Simulation summary

monoclinic In4YLa3S12 (Pm); r2SCAN meta-GGA; unit cell volume 464.3 Å³; number of atoms in the cell 20
Pt9AuSn2 (P4/mmm); HSEsol; volume of the conventional unit cell (Z = 1) 187.5 Å³
monoclinic GaInSb2 (Cm); PET-OMat-S (machine-learned potential); volume of the conventional unit cell 266.6 Å³; number of formula units Z 2
hexagonal ZnCaO2 (P-6m2); DFT (PBEsol); volume of the conventional unit cell 55.17 Å³; number of atoms in the cell 4
CsLiHg2S3 (P2221); r2SCAN meta-GGA; volume of the unit cell (Z = 2) 367.8 Å³
triclinic Li6Sb2Se5S (P1); DFT (PBEsol); unit cell volume 304.3 Å³; number of atoms in the cell 14
tetragonal GaSb (P4/mmm); MACE-MPA-0 (machine-learned potential); unit cell volume (2 atoms) 48.14 Å³; volume per atom 24.07 Å³
tetragonal AgSbSe2 (P4/mmm); r2SCAN+D4; volume of the unit cell 92.66 Å³; number of atoms in the cell 4; volume per atom 23.17 Å³
rhombohedral Al6N5As (R3); r2SCAN meta-GGA; unit cell volume (hexagonal axes) 430.9 Å³; number of formula units Z 3
hexagonal diamond Sn; DFT-LDA; unit cell volume (4 atoms) 131.7 Å³
tetragonal Sn5In4Mg (P4/mmm); r2SCAN meta-GGA; unit cell volume (Z = 1) 262.5 Å³; volume per atom 26.25 Å³
monoclinic TiMnSm2O6 (P2_1/c); PBE+U; conventional cell volume 249.4 Å³; number of formula units Z 2
orthorhombic Zn7S6Se (Imm2); r2SCAN meta-GGA; cell volume (28 atoms) 559.2 Å³
hexagonal AlCu3Nb2 (P6_3/mmc); r2SCAN meta-GGA; volume of the unit cell (12 atoms) 168.7 Å³
tetragonal InLaSrO4 (I4mm); r2SCAN meta-GGA; cell volume (Z = 2) 214.7 Å³
orthorhombic IrW (Pnma); r2SCAN meta-GGA; unit cell volume (8 atoms) 119.4 Å³